AM05 gives As1 Nb2 P1 (Cm, no. 8) a heat of formation of -0.91 eV atom⁻¹.

r2SCAN meta-GGA gives La2ScAlO6 (I4/m) a calculated band gap of 4.00 eV.

r2SCAN meta-GGA predicts that CaZr(PO4)2 (Pnma) has a heat of formation of -3.07 eV atom⁻¹.

r2SCAN+U gives Bi5 Fe1 O15 Ti3 (Cm, no. 8) an E above hull of 24 meV/atom, a volumetric mass density of 7.80 g/cm^3 and a formation enthalpy with spin-orbit coupling of -2.039 eV atom⁻¹.

MGGAC gives Mg1 N2 Zr1 (R-3m, no. 166) (-1% biaxial strain in the (0001) plane) a calculated band gap of 1.57 eV.

r2SCAN meta-GGA predicts that orthorhombic BaNb₂O₆ (C222₁, no. 20) has an ε∞ of 4.89, an ionic dielectric constant of 42.8, a refractive index (RI) of 2.21, an optical birefringence of 0.098, a reflectance in the transparent region below the gap of 0.142 and an electronic polarizability volume of 16.7 Å³ per formula unit.

r2SCAN meta-GGA predicts that Co5 Hf6 Mn1 (Cmmm, no. 65) has a plasma frequency ωp of 3.33 eV, a Fermi-surface rms average of vF of 3.73 ×10⁵ m/s, a ρλ of 18.2 ×10⁻¹⁶ Ω m², a minimum plasma frequency of 3.22 eV, a largest principal value of ωp of 3.52 eV and a ρ0λ along the best axis of 16.7 ×10⁻¹⁶ Ω m².

r2SCAN with HSE06 band edges predicts that Mg_Al in Al1 Ga1 Se6 Zn3 (R3, no. 146) (remark: further charges may be stable) has an unpaired electron number in the q = 0 state of 1 and an unpaired electron number in the q = -1 state of 0.00.

r2SCAN meta-GGA predicts that SrRhIrGe2 (I-4m2) has a shear modulus μ of 66.4 GPa, a Young's modulus of 162 GPa, a negative ratio of transverse to axial strain of 0.22, a volumetric mass density of 9.20 g/cm^3, a bulk modulus B of 90.4 GPa and a universal anisotropic index of 0.56.

r2SCAN with HSE06 band edges predicts that V_Ta in baddeleyite-type TaON has a zero-phonon transition energy for electron capture by the q = -3 defect of 1.58 eV, a lattice reorganization energy λ (e⁻ capture, initial q = -3) of 0.59 eV, an average phonon energy for electron capture in charge state -3 of 52 meV, a lower bound on the electron–phonon coupling strength (Huang–Rhys S) for electron capture at defect charge -3 of 11.4, a classical barrier for nonradiative electron capture in the -3 charge state of 0.42 eV and an emission maximum assuming radiative electron capture by a center of charge -3 of 0.99 eV.

r2SCAN with HSE06 band edges predicts that Li_Ca in CaGeO₃ perovskite (Pnma, no. 62) has a free-to-bound emission linewidth at 300 K (electron capture in charge state 0) of 0.65 eV.

r2SCAN with HSE06 band edges predicts that Kᵢ in K1 O2 Sc1 (R-3m, no. 166) (remark: further charges may be stable) has an unpaired electron number in the q = +1 state of 0.00 and an unpaired electron number in the q = 0 state of 1.